DFT results

| compound | space group | functional | Drude plasma frequency [eV] | r.m.s. Fermi speed [×10⁵ m/s] | ρ·λ [×10⁻¹⁶ Ω m²] | min. plasma freq. [eV] | maximum Drude plasma frequency [eV] | resistivity × MFP along the best axis [×10⁻¹⁶ Ω m²] |
|---|---|---|---|---|---|---|---|---|
| SnIn2LaTe4 | P2/m | r2SCAN+rVV10 | 2.33 | 3.52 | 36.8 | 1.74 | 2.59 | 32.5 |
| La2ZrIr4Ge3 | P-4m2 | r2SCAN meta-GGA | 3.02 | 4.11 | 23.1 | 2.29 | 3.32 | 19.0 |
| LuBa2O4 | I4/mmm | r2SCAN meta-GGA | 1.73 | 1.75 | 33.6 | 1.16 | 1.96 | 30.1 |
| Ga2PdLa | Cmmm | r2SCAN meta-GGA | 4.31 | 5.43 | 14.9 | 2.40 | 5.04 | 11.1 |